DFT results

| formula | symmetry | theory | result |
|---|---|---|---|
| sodium strontium chromium fluoride (NaSrCrF6) | P21/c | r2SCAN+U | Na-site V_zz 1.41 ×10²¹ V/m²; Na-site field-gradient asymmetry parameter 0.51; magnitude of e²qQ/h at the Na site 3.54 MHz; highest nuclear quadrupole resonance frequency of sodium 1.85 MHz; Sr-site V_zz 5.03 ×10²¹ V/m²; Sr-site field-gradient asymmetry parameter 0.32 |
| Ca-Ag-Al compound Ca3Ag2Al | P4/mmm | r²SCAN | Al-site V_zz -1.95 ×10²¹ V/m²; Al-site field-gradient asymmetry parameter 0.00; magnitude of e²qQ/h at the Al site 6.92 MHz; highest nuclear quadrupole resonance frequency of aluminum 2.08 MHz |